FeAg₂CuO₄ (P2/m) (+6.75% shear deformation between [010] and [001]) was studied in PET-OMat-S (machine-learned potential) (remark: doubtful: it relaxed to a cell whose proportions differ from the given one's by over 8%), where its strain energy equals 3.343 meV atom⁻¹ and its shearing stress (τ) equals 1.328 GPa.